With HSE06 + SOC, we obtain for electrons in RbMgBO3 (space group P213) a S (300 K, doping 1e+18 cm⁻³) of -405 μV K⁻¹, a S (300 K, doping 1e+19 cm⁻³) of -214 μV K⁻¹ and a S (300 K, doping 1e+20 cm⁻³) of -68 μV K⁻¹.